r2SCAN+U+rVV10 shifted to the HSE06 gap run on ZrTiI6 (C2/m) finished: refractive index at long wavelengths = 2.47, electronic permittivity = 6.09, refractive index at 589 nm = 2.11, birefringence at long wavelengths = 0.492, birefringence at 589 nm = 1.272, onset of direct absorption at 1 per μm = 1.50 eV